Simulation summary

NiMoTiHf (space group P4mm, tetragonal), neutral vacant Hf site (Va_Hf), 32-atom cell, from the pure elements
functional: HSE06
remark: doubtful: it includes the strain energy of another functional's geometry
E_form: 3.80 eV

Ir5CoMg2B2 (space group P4/mbm, tetragonal), neutral vacant Co site (Va_Co), Co-rich
functional: r2SCAN
E_form: 1.52 eV

CuPdSr2As2 (space group P-6m2, hexagonal), neutral As-on-Cu antisite defect (As_Cu), 24-atom cell, from the pure elements
functional: PET-MAD-S 1.6 (machine-learned potential)
E_form: 0.43 eV

ordered Cd0.75Zn0.25Se0.75Te0.25 (space group Pmm2, orthorhombic), neutral vacant Se site (Va_Se) (site 1 of 3), 32-atom cell, from the pure elements
functional: PBEsol
E_form: 2.81 eV

diantimony triselenide (space group C2/m, monoclinic), neutral vacant Se site (Va_Se), site 4i at 0.28 0 0.35, Se-rich
functional: r2SCAN+rVV10
E_form: 1.29 eV

PtTe (space group R-3m), neutral Te vacancy, Te-rich
functional: r2SCAN+rVV10
E_form: 2.37 eV

SrSiV2O8 (space group P-3, trigonal), neutral Cu at an interstitial site (Cu_i), 36-atom cell, from the pure elements
functional: vdW-DF-C09
remark: doubtful: it includes the strain energy of another functional's geometry
E_form: 1.85 eV

Zr2InC MAX phase (space group P63/mmc), neutral In vacancy, In-rich
functional: r2SCAN
E_form: 2.81 eV